LuTe3 (P-1, triclinic) was studied in r2SCAN+D4, where its magnetic moment equals 0.00 μB per formula unit.
TiV4C5 (R-3m) was studied in DFT-r2SCAN, where its magnetic moment per formula unit equals 0.00 μB.
Within DFT-r2SCAN, Ca3C3O (P4/mmm, tetragonal) is found to have a total magnetic moment of 0.00 μB/formula unit.
GaCoBa (P4/nmm, tetragonal) was studied in r2SCAN+rVV10, where its net moment per formula unit equals 0.41 μB.
GaPd2Mn (Fm-3m, cubic) was studied in DFT (LDA) (remark: another spin order may be lower), where its magnetic moment per formula unit equals 4.00 μB.
MnBaSi (P2_13, cubic) was studied in DFT-PBE (remark: another spin order may be lower), where its net magnetic moment equals 3.20 μB/formula unit.
Nb2AgO4Br3 (Cmm2, orthorhombic) was studied in r2SCAN+rVV10, where its net moment per formula unit equals 0.00 μB.
Within B3LYP, LiCu7Zn16Al8S32 (I-42m) is found to have a net magnetic moment of 0.00 μB per formula unit.
Within DFT-r2SCAN, Ta2SnO6 (C2/c, monoclinic) is found to have a net moment of 0.00 μB/formula unit.
FeNiP (P-62m) was studied in DFT-r2SCAN, where its magnetic moment equals 0.00 μB per formula unit.
Within r2SCAN+rVV10, Pt2SbAs3 (P2_1, monoclinic) is found to have a net moment of 0.00 μB/formula unit.
ScGeCl (P4/nmm) was studied in r2SCAN+rVV10, where its total magnetic moment equals 0.00 μB per formula unit.
RuLuCa2O6 (P4/mmm, tetragonal) was studied in DFT-r2SCAN (remark: another spin order may be lower), where its net magnetic moment equals 2.73 μB/formula unit.
MnNi7 (Fm-3m) was studied in DFT-r2SCAN, where its total spin moment equals 8.49 μB per formula unit.
PtRhNiGe (Fmmm, orthorhombic) was studied in DFT-r2SCAN, where its total spin moment equals 0.9 μB/formula unit.
MgZnV2F10 (C2) was studied in LDA+U (remark: another spin order may be lower), where its magnetic moment per formula unit equals 4.00 μB.
MnCuTeO6 (C2, monoclinic) was studied in DFT-r2SCAN, where its magnetic moment equals 2.00 μB per formula unit.
Within r2SCAN+U+rVV10, MnCs3I5 (I4/mcm, tetragonal) (remark: the magnetic order is undecided) is found to have a net magnetic moment of 5.00 μB per formula unit.
IrTeI (P21/m) was studied in r2SCAN+rVV10, where its net moment equals 0.00 μB per formula unit.
Within TPSS, IrVO4 (Cmmm, orthorhombic) is found to have a total spin moment of 0.71 μB/formula unit.
Within LDA+U, MnSr2O2Cl2 (I4/mmm, tetragonal) (remark: other calculations of this phase find no net moment) is found to have a magnetic moment of 5.00 μB per formula unit.
Co3B (I-42m) was studied in DFT-r2SCAN (remark: another spin order may be lower), where its magnetic moment equals 4.39 μB/formula unit.
Within r2SCAN+rVV10, LiBH4 (Cc, monoclinic) is found to have a net magnetic moment of 0.00 μB per formula unit.
Within DFT-HSE06, FeO (P4_2/mmc, tetragonal) (remark: not the ground state; doubtful: it relaxed to a cell whose proportions differ from the given one's by over 8%) is found to have a total magnetic moment of 4.0 μB/formula unit.